{"formula": "antiperovskite CTlY3", "xc": "DFT (PBEsol)", "lowest ω_opt(Γ) (< 0 if imaginary) [1/cm]": 78.76, "average linear thermal expansion coefficient at room temperature [10⁻⁶/K]": 8.243, "average Grüneisen parameter at room temperature": 1.254, "Cp (300 K) [J/(mol K)]": 115.20, "entropy at 298.15 K [J/(mol K)]": 178.75}